Simulation summary

1. Mg$_{2}$Ge$_{2}$P$_{3}$N (C2, monoclinic): DFT (LDA) (remark: doubtful: it includes the strain energy of another functional's geometry) energy of mixing from MgGeP2 and MgGeN2 in the I-42d structure 65.14 meV/atom